Calculated properties

InSb3S6 (P2_1/m) by r2SCAN+rVV10 -> 11 component of the elastic stiffness tensor in Voigt notation 22.7 GPa, 12 component of the elastic stiffness tensor in Voigt notation 8.0 GPa, 13 component of the elastic stiffness tensor in Voigt notation 3.5 GPa, 22 component of the elastic stiffness tensor in Voigt notation 87.1 GPa, 23 component of the elastic stiffness tensor in Voigt notation 14.3 GPa, 33 component of the elastic stiffness tensor in Voigt notation 25.9 GPa
Cd5Hg3Se4Te4 (R3m) by Stillinger-Weber (force field) -> lowest zone-centre optic mode frequency (negative when imaginary) 18.30 cm-1